First-principles data

| compound | symmetry | theory | remark | result |
|---|---|---|---|---|
| MgAuCl3 | Pnma | r²SCAN | - | total magnetic moment 0.00 μB per formula unit |
| T′-Nd2CuO4 | I4/mmm | HSE06 | in its own antiferromagnetic order; 4f moments left out | M_tot 0.00 μB per formula unit |
| Mg11Be12Al3Si23P47 | P1 | LAK | - | magnetic moment 0.00 μB per formula unit |
| TaNbO2N2 | P-1 | r2SCANh | - | total magnetic moment 0.00 μB/formula unit |
| Li2HfWO6 | R3 | r²SCAN | - | total magnetization per formula unit 0.00 μB |
| NaCe3GeS7 | P63 | r²SCAN | - | total spin moment 3.0 μB per formula unit |
| Sr3La2As4 | P41212 | r²SCAN | - | total spin moment 0.00 μB/formula unit |
| MgPd3O7 | P-1 | r²SCAN | - | total spin moment 0.00 μB per formula unit |
| Bi2FeAlS6 | R3 | rSCAN | another spin order may be lower | total magnetic moment per formula unit 5.0 μB |
| ZnPt2Ru3O12 | Cmm2 | r²SCAN | the magnetic order is undecided | net moment 1.97 μB/formula unit |
| Sr2HfZrO6 | I4/m | r²SCAN | - | net moment per formula unit 0.00 μB |
| Fe2CrVO6 | R3 | r2SCAN+U | - | total magnetic moment 0.00 μB/formula unit |
| Sr2MnZnO2Se2 | Cm | HSE06 | - | net magnetic moment 0.00 μB per formula unit |
| Be2PN3 | Cc | PBE | - | total magnetization per formula unit 0.00 μB |
| TlFeGaF6 | P42nm | PBE+U | another spin order may be lower | magnetic moment per formula unit 4.00 μB |
| Ag2CdZn | Fm-3m | r²SCAN | - | magnetic moment 0.00 μB/formula unit |
| Tl2TeCl6 | Fm-3m | r2SCAN+rVV10 | - | total magnetic moment 0.00 μB per formula unit |
| TmBi2Se4Br | P4/mmm | r²SCAN | another spin order may be lower | magnetic moment 1.72 μB per formula unit |
| ThCrH8 | Amm2 | PBE | - | net magnetic moment 0.12 μB per formula unit |
| La2Mn3Ir3Ge4 | P2/m | PBEsol | another spin order may be lower | M_tot 6.66 μB per formula unit |
| AgGa3As2Se2 | P-4m2 | r2SCAN+rVV10 | - | magnetic moment 0.00 μB per formula unit |
| Sc4N2S3 | C2/m | r2SCAN+rVV10 | - | net moment 0.00 μB/formula unit |
| Ca4InSb | Pmn21 | r²SCAN | - | magnetic moment per formula unit 0.00 μB |
| Rb2WO4 | Fddd | PBE | - | total spin moment 0.00 μB/formula unit |